DFT results

With PBEsol, we obtain for potassium tantalum iodide (K2TaI6) (Fm-3m) a volume of the unit cell of 1396 Å³ and a number of atoms in the cell of 36.
With r²SCAN, we obtain for Sr4Ru7Sb8 (Pmma) a volume of the unit cell of 1795 Å³ and a number of formula units Z of 4.
With PBE, we obtain for Ta2MoRh (Fm-3m) a volume of the unit cell (16 atoms) of 263.4 Å³.
With r²SCAN, we obtain for barium zirconium niobium oxide (Ba3ZrNb2O9) (P4/mmm) a volume of the unit cell (15 atoms) of 212.1 Å³.
With r²SCAN, we obtain for lanthanum rhenium nitride (La3Re2N7) (I4/mmm) a volume of the unit cell (24 atoms) of 318.5 Å³.
With PBEsol, we obtain for Sn3C2Si3 (P3m1) a volume of the unit cell of 141.4 Å³ and a number of formula units Z of 1.
Calculations on Rb3InSe3 (C2/m) with r²SCAN+rVV10 yield a volume of the unit cell of 1035 Å³, a number of formula units Z of 4 and a volume per atom of 36.96 Å³.
Calculations on rubidium cadmium oxide (Rb4CdO3) (R3c) with r²SCAN yield a volume of the unit cell (hexagonal axes) of 1236 Å³ and a number of formula units Z of 6.
Calculations on CaZn5 intermetallic (P6/mmm) with r²SCAN yield a volume of the unit cell (6 atoms) of 102.1 Å³ and a volume per atom of 17.01 Å³.
With r²SCAN, we obtain for potassium zinc selenide (K2ZnSe2) (Ibam) a volume of the unit cell of 588.1 Å³, a number of atoms in the cell of 20 and a volume per atom of 29.41 Å³.
Calculations on AgSc(CO3)2 (R-3) with r²SCAN+rVV10 yield a volume of the unit cell (hexagonal axes) of 336.9 Å³ and a number of formula units Z of 3.
Calculations on Ga5BAs6 (P3m1) with PBEsol yield a volume of the unit cell of 257.7 Å³ and a number of formula units Z of 1.
Calculations on Ag2BiIF4 (Pnma) with HSE06 yield a volume of the unit cell (32 atoms) of 734.7 Å³.
With r²SCANh, we obtain for thallium silver gallium oxide (TlAg7Ga8O16) (P1) a volume of the unit cell (Z = 1) of 441.9 Å³.
With r²SCAN, we obtain for YCoOs intermetallic (Imma) a volume of the unit cell (12 atoms) of 202.7 Å³.
With r²SCAN, we obtain for LaPt5 intermetallic (P6/mmm) a volume of the unit cell (Z = 1) of 112.2 Å³ and a volume per atom of 18.70 Å³.
With r²SCAN+rVV10, we obtain for barium silver neptunium selenide (BaAgNpSe3) (Cmcm) a volume of the unit cell of 664.1 Å³, a number of formula units Z of 4 and a volume per atom of 27.67 Å³.
With r²SCAN, we obtain for delta-niobium nitride a volume of the unit cell of 88.09 Å³ and a number of formula units Z of 4.
Calculations on barium iron selenide (BaFe2Se3) (Amm2) with r²SCAN yield a volume of the unit cell of 608.9 Å³, a number of atoms in the cell of 24 and a volume per atom of 25.37 Å³.
With r²SCAN, we obtain for zirconium nickel antimonide (Zr5NiSb3) (P6_3/mcm) a volume of the unit cell (18 atoms) of 371.7 Å³.
With CHGNet 0.3.0 (machine-learned potential), we obtain for Pd (Fm-3m) a volume of the unit cell of 61.78 Å³ and a number of atoms in the cell of 4.
Calculations on MgCdTe2 (R3m) with optB88-vdW yield a volume of the unit cell (hexagonal axes, 12 atoms) of 418.4 Å³.
Calculations on vanadium zinc nitride (V2ZnN) (R-3m) with r²SCAN+D3(BJ)-ATM yield a volume of the unit cell (hexagonal axes, Z = 3) of 136.7 Å³.
Calculations on Zr3Te2Se (Cmcm) with PBEsol yield a volume of the unit cell of 526.2 Å³, a number of formula units Z of 4 and a volume per atom of 21.93 Å³.
Calculations on In5As3S3 (Cm) with r²SCAN yield a volume of the unit cell of 618.2 Å³, a number of atoms in the cell of 22 and a volume per atom of 28.10 Å³.
Calculations on Co2VSn (Fm-3m) with r²SCAN yield a volume of the unit cell (16 atoms) of 213.3 Å³ and a volume per atom of 13.33 Å³.
With r²SCAN, we obtain for K5AuSn4 intermetallic (I-4) a volume of the unit cell (Z = 2) of 790.0 Å³.
With HSE06, we obtain for tungsten zirconium carbide (WZrC2) (R-3m) a volume of the unit cell (hexagonal axes) of 135.7 Å³ and a number of atoms in the cell of 12.
With MACE-MPA-0 (machine-learned potential), we obtain for Sr3Mg2Au3Sn intermetallic (Amm2) a volume of the unit cell (18 atoms) of 485.7 Å³ and a volume per atom of 26.98 Å³.
With MS2, we obtain for zircon erbium orthovanadate a volume of the unit cell of 309.1 Å³ and a number of formula units Z of 4.
Calculations on potassium cadmium antimonide (KCdSb) (P4/nmm) with PET-OMAD-S (machine-learned potential) yield a volume of the unit cell (Z = 2) of 185.9 Å³.
Calculations on Pb2CaNAs (P4/mmm) with r²SCAN yield a volume of the unit cell of 117.5 Å³, a number of atoms in the cell of 5 and a volume per atom of 23.51 Å³.